DFT results

compound, space group, system, functional, remark, result
Ag2MgSiS4, I-4, N_S defect, DD-RSH-CAM, further charges may be stable, (0/+1) defect level above the top of the valence band 0.36 eV; (0/+1) defect level below the bottom of the conduction band 3.27 eV; (-1/0) defect level above the top of the valence band 1.07 eV; (-1/0) defect level below the bottom of the conduction band 2.56 eV
LiCa3RuO6, R-3c, -, DFT-r2SCAN, -, E_hull 0.0 meV per atom; cohesive energy per atom 5.35 eV per atom; density 4.11 g/cc
Rb2Li2PaSe4, C2/m, -, r2SCAN+rVV10, -, centre of gravity of the occupied Se 4p states with respect to the top of the valence band -2.84 eV
ScAl2N3, I-4m2, [100] axis strained uniaxially by -2.25%, DFT-PBEsol, -, "lowest q = 0 optical phonon frequency ν_opt (minus sign if imaginary) 193.1 cm^-1; κ_l,avg (300 K) 90.12 W/mK; κ_L (⊥ c, 300 K) 113.0 W/mK; κ_l,avg (300 K, no isotope scattering) 90.18 W/mK"
amorphous Sn0.71W0.16Zn0.13Ox, -, -, r2SCAN+rVV10, a learned potential made the glass; this method failed its lab check; its conductivities tend to be low, vibrational thermal conductivity at 100 K in the Allen–Feldman model 0.392 W/mK; vibrational thermal conductivity at 150 K in the Allen–Feldman model 0.520 W/mK; vibrational thermal conductivity at 200 K in the Allen–Feldman model 0.608 W/mK; vibrational thermal conductivity at 250 K in the Allen–Feldman model 0.669 W/mK; vibrational thermal conductivity at 400 K in the Allen–Feldman model 0.768 W/mK; vibrational thermal conductivity at 500 K in the Allen–Feldman model 0.798 W/mK
Ag2Ti4O9, C2/m, -, DFT-r2SCAN, -, E_hull 20 meV per atom; cohesive energy per atom 6.01 eV per atom; density 4.92 g/cc
SrBiS2Cl, C2/m, -, DFT-HSE06, -, lowest q = 0 optical phonon frequency ν_opt (minus sign if imaginary) 20.04 cm^-1
AgPdInO4, Imma, -, DFT-r2SCAN, -, rms vibrational amplitude of Ag in the a direction at 298 K 0.114 angstrom; rms vibrational amplitude of Ag in the b direction at 298 K 0.110 angstrom; rms displacement of Ag along c at 298 K 0.110 angstrom; rms vibrational amplitude of Pd in the a direction at 298 K 0.061 angstrom; rms vibrational amplitude of Pd in the b direction at 298 K 0.069 angstrom; rms displacement of Pd along c at 298 K 0.065 angstrom